HISS+SOC run on monoclinic InKS (P2_1/m), biaxial ε∥ = +3%, (001) plane finished: computed lowest direct band-gap energy E_dir = 2.081 eV
r²SCAN run on La3AsO6 (Cmc21) finished: upper bound on the polarization switching barrier = 171 meV per atom, polar double-well depth (upper bound) = 171 meV per atom, upper bound on the ideal switching field = 130 MV/cm, energy of the nonpolar reference structure relative to the polar phase = 171 meV per atom
r2SCAN+rVV10 run on SiO2(110) [I-42d] deposited on t-ZrO2(001) finished: work of separation W_sep = 2.95 J/m^2, minimum atom–atom distance between film and substrate = 1.64 Å, interfacial dipole = 1.49 eV
r2SCAN+rVV10 run on P63mc ZnS(10-10) [4H polytype] on Pnnm Bi2O2S(011), fit 2 finished: work of separation W_sep = 0.685 J/m^2, minimum atom–atom distance between film and substrate = 2.02 Å, interfacial dipole = 1.87 eV